Simulation summary

Cs3Sb2Br9 in P-3m1
functional: r2SCAN+rVV10
electric field gradient V_zz at Sb: -3.97 ×10²¹ V/m²
η of the EFG at Sb: 0.00
magnitude of the Sb quadrupole coupling constant: 52.1 MHz
highest nuclear quadrupole resonance frequency of antimony: 15.6 MHz

NpNa2K2O4 in C2/m
functional: r2SCAN+U
electric field gradient V_zz at K: 4.06 ×10²¹ V/m²
η of the EFG at K: 0.63
magnitude of the K quadrupole coupling constant: 5.92 MHz
highest nuclear quadrupole resonance frequency of potassium: 3.15 MHz
electric field gradient V_zz at Na: -1.69 ×10²¹ V/m²
η of the EFG at Na: 0.93

L10 FePt in P4/mmm
functional: r2SCAN
electric field gradient V_zz at Fe: 2.41 ×10²¹ V/m²
η of the EFG at Fe: 0.00

Y2ZrCo in Pnma
functional: r2SCAN
electric field gradient V_zz at Co: -8.79 ×10²¹ V/m²
η of the EFG at Co: 0.64
magnitude of the Co quadrupole coupling constant: 89.2 MHz
highest nuclear quadrupole resonance frequency of cobalt: 18.3 MHz